Calculated properties

Within r2SCAN meta-GGA, Co2 P2 Zr1 (#164) (+1% uniaxial strain along [11-20]) is found to have a softest optical mode frequency at q = 0 (negative if unstable) of 167.9 cm-1.

anhydrite III (calcium sulfate) (#181) (at 600 K) was studied in r2SCAN meta-GGA, where its median phonon group velocity (heat-carrying modes) equals 3.4 km s⁻¹.